Calculations on tetragonal Ag3CuHf2 (P4mm) with DFT-r2SCAN yield a saturation magnetic polarisation Js of 0.076 T and a DOS spin polarization at EF of -5 %.
With DFT-PBEsol, we obtain for Mn2WSi (Fm-3m) an E_f of -0.3 eV atom⁻¹.